First-principles data

Q: What does r2SCAN + spin-orbit coupling give for Na5MoO4N (space group Cmcm)?
A: The valence-band spin splitting is 0.00 meV, the valence-band spin-splitting coefficient α is 0.00 eV Å, the conduction band spin-splitting energy is 0.00 meV and the spin-splitting coefficient αCB is 0.00 eV Å.

Task: estimate the DFT-r2SCAN result for the alpha-B6O (01-12) surface (B termination above 2 B).
Answer: γ_surf 2.85 J m-2